DFT results

According to r2SCAN, Hf₃AlC₂ MAX phase has an electrical resistivity at 300 K of 20.3 μΩ cm. According to r2SCAN, Sc₂NiAs in Amm2 (remark: metallic, and in good metals electrons carry most of the heat) has a bulk-to-shear modulus ratio of 1.68, a longitudinal elastic wave velocity (vl) of 6.13 km s⁻¹, a transverse acoustic velocity of 3.53 km s⁻¹, an average elastic wave velocity vm of 3.92 km s⁻¹, a ΘD of 449 K and a κ_min of 1.1 W/(m·K). At the r2SCAN level, Pt3Cd2Ga in R-3m shows a reflectance at a wavelength of 450 nm of 52 %, a reflectance at a wavelength of 550 nm of 59 %, a reflectance at a wavelength of 633 nm of 59 % and a reflectance at a wavelength of 650 nm of 59 %. At the WC level, NaLaYAg in P4mm shows an average DOS within approximately ±0.2 eV of the Fermi level of 0.978 states/eV per atom.